Compound	Symmetry	Method	Result
RbCsMgCl4	I4mm	rSCAN	unit cell volume (14 atoms) 421.2 Å³
Sc11Rh4Al9	Cmmm	r2SCAN	cell volume V 896.6 Å³; number of atoms in the cell 48
Si3GeO8	Pmmm	PET-OMat-S (machine-learned potential)	volume of the conventional unit cell 101.6 Å³; number of formula units Z 1
Zr2InN	P63/mmc	r2SCAN+rVV10	unit cell volume (8 atoms) 138.6 Å³
InAlSb2	R3m	PBEsol	volume of the unit cell (hexagonal axes) 379.9 Å³; number of formula units Z 3
ordered In0.5Ga0.25Al0.25Sb	Pm	PET-OMat-S (machine-learned potential)	volume of the conventional unit cell 266.7 Å³; number of atoms in the cell 8
NaZnAs	P-6m2	r2SCAN	cell volume V 67.72 Å³; number of formula units Z 1
LiVH3	R-3c	r2SCAN	cell volume V (hexagonal axes, Z = 6) 249.3 Å³; volume per atom 8.310 Å³
Ti2FeH2	I4/mmm	PET-OMat-S (machine-learned potential)	unit cell volume 95.65 Å³; number of formula units Z 2
antifluorite Li2Se	-	LAK	unit cell volume 218.6 Å³; number of formula units Z 4
Cd2Ge3O8	C2/m	r2SCAN	unit cell volume (Z = 2) 297.8 Å³
GeSbTe3	R-3	r2SCAN+rVV10	unit-cell volume (hexagonal axes) 981.3 Å³; number of formula units Z 6
Cs2InBiCl6	Fm-3m	WC	unit cell volume (Z = 4) 1406 Å³
Ga3AlN4	Cm	MACE-MPA-0+D3(BJ) (machine-learned potential)	volume of the unit cell 178.9 Å³; number of formula units Z 2
Mo2WVSe5Te3	Pm	rev-vdW-DF2	volume of the conventional unit cell (12 atoms) 268.0 Å³; volume per atom 22.34 Å³
Co3Cu	P-6m2	PET-OMat-S (machine-learned potential)	volume of the conventional unit cell (Z = 1) 44.29 Å³
ZnSiN2	Ima2	r2SCAN	unit cell volume 189.6 Å³; number of atoms in the cell 16; volume per atom 11.85 Å³
SrRuTeO6	P312	SevenNet-l3i5 (machine-learned potential)	unit cell volume 131.9 Å³; number of atoms in the cell 9; volume per atom 14.65 Å³
TiCo2Al5	P2/m	HSE12s	unit cell volume 109.4 Å³; number of atoms in the cell 8; volume per atom 13.68 Å³
ordered Hf0.75Zr0.25O2	Pmm2	MACE-MPA-0+D3(BJ) (machine-learned potential)	cell volume (12 atoms) 134.1 Å³
ordered In0.5Al0.5N	P3m1	PET-OMAD-S (machine-learned potential)	cell volume (12 atoms) 155.1 Å³
MoSi2-type HfPd2	-	r2SCAN	volume of the unit cell 101.0 Å³; number of atoms in the cell 6
Ca3AsPO8	R3m	PBEsol+D3(BJ)	volume of the conventional unit cell (hexagonal axes) 454.2 Å³; number of formula units Z 3; volume per atom 11.65 Å³
Zr2NSe	P6_3/mmc	r2SCAN	cell volume 128.2 Å³; number of formula units Z 2; volume per atom 16.03 Å³